Calculated properties

gadolinium gallium garnet (Gd3Ga5O12) by DFT (r2SCAN) => unit-cell volume (Z = 8) 1896 Å³
tetragonal ordered ZrIn0.5Ga0.5 (P4/mmm) by DFT (r2SCAN) => unit cell volume (4 atoms) 81.16 Å³
monoclinic Cs2RbInO3 (C2/m) by r²SCAN+rVV10 => cell volume V 658.8 Å³, number of atoms in the cell 28, volume per atom 23.53 Å³
orthorhombic Sc4CP2 (Pbam) by DFT (PBEsol) => unit cell volume (14 atoms) 243.2 Å³
rhombohedral Cu5Sn (R32) by PET-OMAD-S (machine-learned potential) => cell volume (hexagonal axes, 18 atoms) 233.5 Å³, volume per atom 12.97 Å³
monoclinic Ga6Se2Te7 (C2/m) by r²SCAN+D3(BJ) => cell volume V (30 atoms) 763.0 Å³
rhombohedral Ca4Ce3PuN8 (R-3m) by DFT (r2SCAN) => unit cell volume (hexagonal axes, Z = 3) 746.4 Å³
SrAl (C2/m) by DFT (PBEsol) => unit cell volume (Z = 4) 285.8 Å³, volume per atom 35.72 Å³
tetragonal Ti8Al (I4/mmm) by EAM (force field) => unit-cell volume (Z = 2) 313.9 Å³
hexagonal ordered YCl1.5I1.5 (P-6) by DFT (PBEsol) => volume of the unit cell (8 atoms) 237.8 Å³
monoclinic In7N2P3As2 (Cm) by DFT (LDA) => unit-cell volume (28 atoms) 624.6 Å³
monoclinic Sr3Mg2As4 (C2/m) by DFT (r2SCAN) => volume of the unit cell 478.5 Å³, number of formula units Z 2